Simulation summary

[r2SCAN+U, by a search for non-collinear orders] OsTi2O6 in Pmn21: net moment with spins free to turn = 0.00 μB per formula unit
[r2SCAN+U, by a search for non-collinear orders] Fe3Mg8Cu9Sb4O27 in P321: net moment with spins free to turn = 0.00 μB per formula unit